Calculated properties

crystal; symmetry; method; result
Y8SbTe4Se3; R-3m; r2SCAN+rVV10; "Y 4d projected DOS at the Fermi level (states/eV per Y atom) 0.72; Sb 5s projected DOS at the Fermi level (states/eV per Sb atom) 0.007; Sb 5p projected DOS at the Fermi level (states/eV per Sb atom) 0.076; Te 5s projected DOS at the Fermi level (states/eV per Te atom) 0.005; Te 5p projected DOS at the Fermi level (states/eV per Te atom) 0.089; Se 4p projected DOS at the Fermi level (states/eV per Se atom) 0.042"
Zr2RhGa2; No. 12; r²SCAN; "Zr 4d projected DOS at the Fermi level (states/eV per Zr atom) 0.88; Rh 4d projected DOS at the Fermi level (states/eV per Rh atom) 0.43; Ga 4s projected DOS at the Fermi level (states/eV per Ga atom) 0.017; Ga 4p projected DOS at the Fermi level (states/eV per Ga atom) 0.23"